Computed values

Ag₅Au₄ (No. 139), (100) facet, d_slab = 8.6 Å
functional: GGA-PBEsol
E_surf: 1.23 J m-2

MnSbTi (No. 62), (001) facet, d_slab = 11.7 Å
functional: BLYP
remark: doubtful: it includes the strain energy of another functional's geometry
E_surf: 1.15 J m-2

CuLaMg (No. 189), (0001) facet
functional: r²SCAN
E_surf: 0.98 J m-2

C16 Zr2Ni (I4/mcm), (211) surface, ending in Ni over Zr
functional: r²SCAN
E_surf: 1.86 J m-2

Bi₂Tl (No. 191), (0001) facet, terminated by half a plane of Tl over 2 Bi
functional: r2SCAN+rVV10
E_surf: 0.48 J m-2

ErFe2Co2B (Cmm2), (110) surface
functional: r²SCAN
E_surf: 2.24 J m-2

Ba₂BiInO₆ (No. 225), (111) facet, terminated by half a plane of Bi over BaO₃
functional: r²SCAN
E_surf: 1.56 J m-2

Sb3AsTe6 (P21/m), (20-5) surface
functional: r2SCAN+D4
remark: may be polar
E_surf: 0.18 J m-2

NbNiAl (Amm2), (120) surface
functional: r²SCAN
E_surf: 2.42 J m-2

B₂Ir₅Sc₂V (No. 127), (311) facet, same orientation, cut at a different position
functional: r²SCAN
E_surf: 2.27 J m-2

La₂P₃Pd₆ (No. 189), (112̄1) facet
functional: GGA-PBEsol
E_surf: 1.29 J m-2

Ir2Te3Se3 (R-3), (4-3-11) surface
functional: r2SCAN+rVV10
E_surf: 0.22 J m-2

AlFe₅Ga₂ (No. 139), (116) facet
functional: r²SCAN
E_surf: 1.83 J m-2

LiMg₃Rh₂ (No. 164), (011̄1) facet
functional: r²SCAN
E_surf: 1.21 J m-2

Cr2Mn (P-3m1), (01-11) surface
functional: r2SCAN+rVV10
E_surf: 2.02 J m-2

1T-palladium diselenide, (112̄0) facet, d_slab = 5.6 Å
functional: GGA-PBEsol
E_surf: 0.79 J m-2

Ba₂InSe₅Y (No. 36), (100) facet, terminated by half a plane of Ba2InSe5Y over Ba2InSe5Y
functional: r2SCAN+rVV10
E_surf: 0.84 J m-2

AlIrMn (No. 123), (113) facet
functional: r²SCAN
E_surf: 1.81 J m-2

NiO₂Sb (No. 20), (110) facet, d_slab = 8.8 Å
functional: HSE
remark: doubtful: it includes the strain energy of another functional's geometry
E_surf: 0.15 J m-2

CrMo₁₂Si₂₃ (No. 1), (11̄0) facet
functional: r²SCAN
E_surf: 2.02 J m-2

P₆Sb₄Se₁₈ (No. 14), (100) facet, terminated by Se (out of 3 Se) over Sb, P, Se, 2 Se (out of 3 Se) and Se
functional: r2SCAN+rVV10
E_surf: 0.37 J m-2

Ge₃Pt₄Sb₂Te₃ (No. 146), (022̄1) facet
functional: r2SCAN+rVV10
remark: may be polar
E_surf: 1.28 J m-2

Co₉TiV₂ (No. 164), (202̄1) facet
functional: r²SCAN
E_surf: 2.41 J m-2

GeV2O4 (Fd-3m), (110) surface
functional: r2SCAN+U
E_surf: 1.02 J m-2